Crystal, Symmetry, Method, Remark, Result
ZnTa2N4, "Pmn2_1, #31", r2SCAN meta-GGA, -, volume of the conventional unit cell (14 atoms) 163.5 Å³; volume per atom 11.68 Å³
BiSbSe3, "R3m, #160", r2SCAN meta-GGA, -, "volume of the conventional unit cell (hexagonal axes, Z = 3) 407.4 Å³"
Sr4SnTe5, "I4/mmm, #139", DFT (PBEsol), -, cell volume (Z = 2) 703.2 Å³; volume per atom 35.16 Å³
BaLu2O4, "Pnma, #62", PBE0, -, unit cell volume 416.9 Å³; number of atoms in the cell 28
Ti2Ni3Bi3, "C2/m, #12", r²SCAN+rVV10, -, volume of the conventional unit cell (Z = 4) 623.0 Å³
TlBiS2 (thallium bismuth disulfide), "R3m, #160", HISS, -, "volume of the unit cell (hexagonal axes, Z = 3) 328.3 Å³"
InN (indium mononitride), -, DFT (PBEsol), -, cell volume 61.91 Å³; number of atoms in the cell 4
Mg4Zn2CdO7, "C2/m, #12", SevenNet-l3i5 (machine-learned potential), -, volume of the conventional unit cell 293.0 Å³; number of atoms in the cell 28
orthorhombic-I ZrO2, Pbca, DFT (PBEsol), -, unit cell volume 267.8 Å³; number of formula units Z 8
Tm4RhHg3, "P4/mmm, #123", DFT (PBEsol), -, unit cell volume 177.1 Å³; number of atoms in the cell 8
AgPtPd2, "P4/mmm, #123", DFT (PBEsol), -, unit cell volume (Z = 1) 60.36 Å³
RbLiO, "Pnma, #62", MACE-MPA-0 (machine-learned potential), -, unit cell volume 214.3 Å³; number of formula units Z 4
Ba4ZnCdAs4, Cm, vdW-DF2, doubtful: this method may have relaxed the cell to another structure than the given one, unit cell volume 712.6 Å³; number of formula units Z 2
Zr2CN4, "P-3m1, #164", MACE-MPA-0 (machine-learned potential), -, unit cell volume (7 atoms) 89.71 Å³; volume per atom 12.82 Å³
In3Sr, "P6_3/mmc, #194", PBE+D3, -, unit cell volume 229.7 Å³; number of atoms in the cell 8
GaAs (gallium monoarsenide), -, r2SCAN meta-GGA, -, volume of the unit cell 183.2 Å³; number of atoms in the cell 8; volume per atom 22.90 Å³
InGa3AlP3As2, "C222, #21", SG4, -, unit cell volume (40 atoms) 880.8 Å³
CaIn2Se4, "R-3m, #166", HSE06 hybrid DFT, -, volume of the conventional unit cell (hexagonal axes) 645.5 Å³; number of formula units Z 3
Cs4Hg2PAs, P-6m2, DFT (PBEsol), -, unit cell volume 302.7 Å³; number of formula units Z 1
Na3CuHg2Ge2S8, "C2, #5", PET-MAD-S 1.6 (machine-learned potential), -, conventional cell volume (32 atoms) 756.9 Å³
Sn6S3Se2Te, "P4/mmm, #123", DFT (PBE), -, unit cell volume 329.0 Å³; number of formula units Z 1
Zr2Os3Al, P63/mmc, r2SCAN meta-GGA, -, unit-cell volume (Z = 2) 200.4 Å³
Zn2HfGeO6, R3, SevenNet-l3i5 (machine-learned potential), -, "cell volume (hexagonal axes, 30 atoms) 325.8 Å³"
B5N2P2As, "R3m, #160", HSE06 hybrid DFT, -, unit cell volume (hexagonal axes) 290.6 Å³; number of atoms in the cell 30